DFT results

formula  expt.  theory  remark  result
RuSb contact on AlGaN2(000-1)  -  r2SCAN with HSE06 band edges  this method failed its lab check  electron barrier 2.64 eV; hole barrier 1.55 eV
HfSi contact on Ge(110)  -  r2SCAN with HSE06 band edges  -  electron barrier 0.58 eV; hole barrier 0.07 eV
AuSn(0001) (P6_3/mmc) on KInTe2(100) (I4/mcm)  -  r2SCAN+rVV10 with HSE06 band edges  this method failed a lab check: a barrier's change between two metals on one substrate  electron barrier 0.337 eV; hole barrier 1.27 eV
Im-3m Fe(110) on Ia-3 Sc2O3(110)  -  r2SCAN+rVV10 with HSE06 band edges  this method failed a lab check: a barrier's change between two metals on one substrate  electron barrier 1.85 eV; hole barrier 3.83 eV
Nb3Rh on CdS(10-10)  -  r2SCAN with HSE06 band edges  this method failed its lab check  electron barrier -0.04 eV; hole barrier 2.20 eV
Ag(111) on top of molybdite-structured MoO3(100)  -  r2SCAN+rVV10 with HSE06 band edges  -  electron barrier 0.40 eV
Nb3Si2(110) (P4/mbm) on CaSb2O6(10-11) (P-31m)  -  r2SCAN+rVV10 with HSE06 band edges  this method failed a lab check: a barrier's change between two metals on one substrate  electron barrier 0.578 eV; hole barrier 4.23 eV
ZrIr3 contact on InAlP2(110)  -  r2SCAN with HSE06 band edges  this method failed its lab check  electron barrier 0.88 eV; hole barrier 1.35 eV
HfTe2/MoSi2N4 monolayer  -  r2SCAN+rVV10 with HSE06 band edges  this method failed a lab check: a barrier's change between two contacts, against spectra  electron barrier 1.22 eV; hole barrier 1.157 eV
Ti5Si3(10-10) (P6_3/mcm) on YN(100) (Fm-3m)  -  r2SCAN+rVV10 with HSE06 band edges  this method failed a lab check: a barrier's change between two metals on one substrate  electron barrier -0.22 eV; hole barrier 1.29 eV
Pt(111) on top of SiO2(0001) (quartz type)  Pt on SiO2 (amorphous): Schottky barrier for electrons 4.5 eV (film, metal-SiO2-Si(100) tunnel diodes, oxide 2-4 nm, mean value, C-V curves)  r2SCAN+rVV10 with HSE06 band edges  -  electron barrier 3.49 eV
HfSiS(001) (P4/nmm) on Cu2ZnSiS4(010) (Pmn2_1)  -  r2SCAN+rVV10 with HSE06 band edges  this method failed a lab check: a barrier's change between two metals on one substrate  electron barrier 1.52 eV; hole barrier 1.18 eV
Pb(001) on top of rutile-structured SnO2(100)  -  r2SCAN+rVV10 with HSE06 band edges  -  electron barrier -0.76 eV
Pt3Sn contact on β-Ga2O3(100)  -  r2SCAN with HSE06 band edges  this method failed its lab check  electron barrier 0.82 eV; hole barrier 3.37 eV
Al0.9Sn0.1O0.94N0.4 on top of GaN  -  r2SCAN with hybrid band edges  a learned potential made the glass; this method failed a lab check: barrier for electrons  electron barrier 0.675 eV
Sc0.7Al0.3O1.5 on top of GaN  -  r2SCAN with hybrid band edges  a learned potential made the glass; this method failed a lab check: barrier for electrons  electron barrier 1.896 eV